DFT results

PBE predicts that LuCoGa5 [P4/mmm] has a unit cell volume (Z = 1) of 118.9 Å³ and a volume per atom of 16.99 Å³.

PET-OMat-S (machine-learned potential) gives Ga3AsSb2 [P3m1] a unit cell volume of 167.7 Å³ and a number of formula units Z of 1.